Computed values

CaCrF5 in C2/c; r²SCAN+U; maximal altermagnetic spin-splitting energy: 0.07 eV; average altermagnetic (AM) splitting of opposite-spin bands: 0.013 eV; altermagnetic (AM) stabilisation energy ΔE = min(E_non-AM) − min(E_AM): 0.0 meV per magnetic atom
Li2HfV2O5 in C2/m; DFT-r2SCAN; largest atomic magnetic moment: 2.02 μB; magnetization: 0.00 T; ferromagnetic stabilization energy relative to the lowest competing magnetic order: -313 meV per magnetic atom
rhombohedral pyrochlore La3Zn2Sb3O14; DFT-r2SCAN; calculated smallest direct band-gap energy E_g,dir: 2.95 eV
NaCo3F8 in P-1; r²SCAN+U; ρ: 4.07 g/cm^3
K3GaAs2 in Ibam; DD-r²SCANH with spin-orbit coupling; calculated electronic band gap: 1.6 eV
GaInN2 in P3m1; DFT-PBEsol; C33: 309.4 GPa; C44: 59.87 GPa; Voigt-Reuss-Hill Poisson ratio ν_VRH: 0.301; empirically predicted hardness H_V: 10.77 GPa; longitudinal acoustic velocity (polycrystalline average): 6.160 km/s; shear sound speed (polycrystalline): 3.285 km/s
HfWN in P3m1; SevenNet-0 (machine-learned potential); E_f: -0.8 eV per atom
Ba4Nb2WMoO12 in I4_1/amd; DFT-r2SCAN; ρ: 7.35 g/cm^3; decomposition energy (negative if stable): 53 meV/atom; atomisation energy per atom: 6.33 eV per atom; Fermi-level density of states: 0.07 per eV per atom
MgZnO2 in P4/mmm; DFT-PBE; cell volume per atom: 10 A^3/atom
TeS in P3_221; DFT-r2SCAN; magnetic moment: 0.0 μB/atom
BiSbTe3 in R3m; DFT-r2SCAN; electronic contribution to the dielectric constant: 29.70
chalcopyrite ZnGeP2; r²SCANh; magnetic moment: 0.0 μB/atom